DFT results

| formula | symmetry | case | functional | calculated band-gap energy [eV] |
|---|---|---|---|---|
| TaMo | I4/mmm | (110) surface, film thickness 8.0 Å | r2SCAN+SOC | 0.00 |